Simulation summary

* Cr2In2MnS6 [C2/m, monoclinic]: r²SCAN rms displacement along one axis at 0 K (Mn) 0.050 Å, rms displacement along one axis at 0 K (In) 0.041 Å, rms displacement along one axis at 0 K (Cr) 0.044 Å, rms displacement along one axis at 0 K (S) 0.052 Å
* GaNi6Ti [P4/mmm, tetragonal]: r²SCAN Curie temperature 27 K, mean field temperature 32 K, Curie Weiss temperature 32 K, magnon bandwidth 204 meV
* TiRuCoGa [F-43m], at 4 GPa: r²SCAN theoretical band gap 0.00 eV
* amorphous Hf77Al15Zr8 oxide: r²SCAN+rVV10 (remark: a learned potential made the glass; this method failed its lab check; its conductivities tend to be low) Allen-Feldman thermal conductivity at 300 K 0.860 W/(m K), thermal diffusivity at 300 K 0.336 mm²/s